Computed values

HSE06 predicts that tetragonal AuTiZn2 [P4/mmm] has a unit-cell volume (Z = 1) of 63.23 Å³.
PBEsol gives rhombohedral PtTe [R3m] a unit-cell volume (hexagonal axes) of 397.6 Å³, a number of atoms in the cell of 18 and a volume per atom of 22.09 Å³.
r²SCAN+U gives orthorhombic HfO9ThV2 [Cmc2_1] a unit-cell volume of 842.4 Å³ and a number of formula units Z of 4.
MACE-MPA-0 (machine-learned potential) predicts that orthorhombic Co5FePt6 [Cmmm] has a unit-cell volume of 327.0 Å³ and a number of atoms in the cell of 24.
HSE06 predicts that tetragonal AuBaI3 [P4/nmm] has a unit-cell volume (Z = 2) of 476.4 Å³.
vdW-DF-C09 gives orthorhombic Ag4CuIn2Ni [Pmm2] a unit-cell volume (8 atoms) of 132.0 Å³.
PBEsol predicts that cubic FeNi [Pm-3m] has a unit-cell volume (Z = 1) of 22.07 Å³.
r2SCAN predicts that TaW2MoSi8 [Pmmm] has a unit-cell volume of 163.8 Å³ and a number of atoms in the cell of 12.
PET-OMat-S (machine-learned potential) predicts that InAlP2 [P-4m2] has a unit-cell volume of 93.71 Å³, a number of atoms in the cell of 4 and a volume per atom of 23.43 Å³.
PBEsol predicts that monoclinic Cd2Pt3Y2Zn [Cm] has a unit-cell volume of 313.2 Å³, a number of formula units Z of 2 and a volume per atom of 19.57 Å³.
PBE gives rhombohedral BCr2LaO6 [R32] (remark: not the ground state) a unit-cell volume (hexagonal axes, 30 atoms) of 323.0 Å³ and a volume per atom of 10.77 Å³.
PET-MAD-S 1.6 (machine-learned potential) predicts that tetragonal InO8PSi2 [I-4m2] has a unit-cell volume (Z = 2) of 231.4 Å³.
HSE06 predicts that orthorhombic AgNO2 [Imm2] has a unit-cell volume (8 atoms) of 131.0 Å³.
PET-OMAD-S (machine-learned potential) gives rock salt NZr [Fm-3m] a unit-cell volume (Z = 4) of 94.22 Å³.
GFN1-xTB (tight binding) gives orthorhombic As3In7NP3 [Imm2] a unit-cell volume of 711.8 Å³ and a number of atoms in the cell of 28.
LDA gives rhombohedral In3O6Y [R3] a unit-cell volume (hexagonal axes) of 384.9 Å³ and a number of atoms in the cell of 30.
HSE06 gives orthorhombic CaO4Ta2 [Pbcm] a unit-cell volume (Z = 4) of 348.9 Å³.
PBE gives orthorhombic HgPbSSe [Pmm2] a unit-cell volume (Z = 1) of 113.0 Å³.
r²SCAN+rVV10 gives trigonal Co6NiTa2V2 [P3m1] a unit-cell volume (Z = 1) of 133.7 Å³.
AM05 predicts that B2 PtAl [Pm-3m] has a unit-cell volume of 28.54 Å³ and a number of formula units Z of 1.
LDA gives orthorhombic InS3Y [Cmc2_1] a unit-cell volume of 487.8 Å³ and a number of atoms in the cell of 20.
r2SCAN predicts that orthorhombic ordered MgAs0.5P0.5 [P2_12_12_1] has a unit-cell volume of 341.1 Å³ and a number of atoms in the cell of 16.
PET-OMat-S (machine-learned potential) gives AlBN2 [P3m1] a unit-cell volume (4 atoms) of 33.44 Å³.
r2SCAN gives triclinic Al2IrNi6Zn3 [P1] a unit-cell volume of 141.5 Å³ and a number of atoms in the cell of 12.